First-principles data

copper tin telluride (Cu$_{3}$SnTe$_{4}$) (I-42m, No. 121) by hybrid DFT (HSE06) → cell volume (16 atoms) 445.5 Å³, volume per atom 27.85 Å³
magnesium oxide (P4$_{2}$/mnm, No. 136) by DFT (r2SCAN) → cell volume 98.76 Å³, number of atoms in the cell 8
L21 YAu$_{2}$In by HISS → cell volume 334.7 Å³, number of atoms in the cell 16, volume per atom 20.92 Å³
Ti$_{4}$Ta$_{4}$SiGe$_{3}$ (Amm2, No. 38) by DFT (r2SCAN) → cell volume 405.7 Å³, number of formula units Z 2
scandium niobate (I-4m2, No. 119) by DFT-PBE → cell volume (12 atoms) 163.7 Å³
BaGdO$_{6}$I (P312, No. 149) by SCAN+rVV10 → cell volume 151.2 Å³, number of formula units Z 1, volume per atom 16.80 Å³
hafnium zirconium titanium nitride (HfZr$_{3}$Ti$_{2}$N$_{6}$) (P-3m1, No. 164) by HSE12 → cell volume (12 atoms) 131.2 Å³
Sc2Rh3Ge (R-3m) by DFT-PBEsol → cell volume (hexagonal axes) 285.9 Å³, number of formula units Z 3